ordered Mg2Al1.5Ga0.5S5 in Cm by HSE06+D3(BJ) (remark: doubtful: it includes the strain energy of another functional's geometry) → mixing enthalpy with respect to P-3m1 Mg2Ga2S5 and P-3m1 Mg2Al2S5 0.064 meV per atom